[DFT (r2SCAN)] Al2 La1 Lu1 O6 [No. 26]: compression modulus = 203 GPa
[DFT (PBEsol)] Ge1 Mg1 N2 [No. 166]: compression modulus = 198 GPa
[PET-OMat-S (machine-learned potential)] Cu1 Li2 Pb1 [No. 216], at the lattice parameters of Li₂CuSn: compression modulus = 62 GPa
[DFT (PBEsol)] L12 NbIr₃: compression modulus = 347 GPa
[DFT (PBE)] L21 Ni₂VGa: compression modulus = 185 GPa
[DFT (PBEsol)] ZrOS [P213]: compression modulus = 144 GPa
[DFT (PBEsol)] altaite (PbTe): compression modulus = 45 GPa [experimental value: bulk modulus 38.9 GPa (6-coordinated)]
[r2SCAN+rVV10] Cs2 In1 Te4 Tl1 [No. 121]: compression modulus = 19 GPa
[r2SCAN+rVV10] Gd2Mn2Cl [P63/mmc]: compression modulus = 48 GPa
[DFT (PBE)] Ba1 Os2 P2 [No. 139]: compression modulus = 96 GPa
[PET-OMAD-S (machine-learned potential)] PdZnF6 [R-3]: compression modulus = 36 GPa
[DFT (r2SCAN)] Hf1 Pd1 Si1 [No. 216]: compression modulus = 159 GPa